compound; functional; remark; result; experiment
P63/mmc Zn(0001) on I41/amd ThSiO4(100); r2SCAN+rVV10 with HSE06 band edges; this method failed a lab check: a barrier's change between two metals on one substrate; "electron barrier height 2.31 eV; hole barrier height 4.50 eV"; -
Ni(110)/AlSb(110); r2SCAN+rVV10 with HSE06 band edges; this method failed a lab check: a barrier's change between two metals on one substrate; "electron barrier height 1.00 eV; hole barrier height 0.55 eV"; -
Ni5Ga3/Ge(111) stack; r2SCAN with HSE06 band edges; this method failed its lab check; "electron barrier height 0.66 eV; hole barrier height -0.01 eV"; -
Pd(100)/ZnSe2(100); r2SCAN+rVV10 with HSE06 band edges; this method failed a lab check: a barrier's change between two metals on one substrate; "electron barrier height 1.53 eV; hole barrier height 0.12 eV"; -
Ni2B/4H-SiC(000-1) stack; r2SCAN with HSE06 band edges; this method failed its lab check; "electron barrier height 1.34 eV; hole barrier height 1.80 eV"; -
P63/mmc Dy(0001) on F-43m GaAs(110), fit 2; r2SCAN+rVV10 with HSE06 band edges; "this method failed a lab check: a barrier's change between two metals on one substrate; 4f levels left out"; "electron barrier height 0.558 eV; hole barrier height 0.748 eV"; Dy on GaAs: Schottky barrier for electrons 0.85 eV (single crystal, (100) face, n-type, I-V)
Au(111) on La-ended La2SiO5(010) (X1 oxyorthosilicate structure); r2SCAN+rVV10 with HSE06 band edges; -; electron barrier height 3.44 eV; -
Cu3Al(100)/TiS2(0001); r2SCAN+rVV10 with HSE06 band edges; this method failed a lab check: a barrier's change between two metals on one substrate; "electron barrier height 0.22 eV; hole barrier height 0.39 eV"; -